| compound | space group | functional | result |
|---|---|---|---|
| GaSb doped to 10^20.25 cm⁻³ with zinc, grown at 700 °C in 10^−1 bar of hydrogen with the anion chemical potential a fraction 0.58 of the way from the anion-poor to the anion-rich limit, and subsequently annealed at 450 °C | - | HSE (33% exact exchange) defect energies in mass action | log10 of the p-type carrier density in 1/cm³ 20.25; log₁₀ solid solubility (cm⁻³) 20.54; supersaturation of the dopant -0.204 eV |
| trigonal Ca2ThS3 (calcium thorium sulfide) | P-3m1 | r2SCAN+rVV10 | net magnetic moment μ 0.00 μB per atom |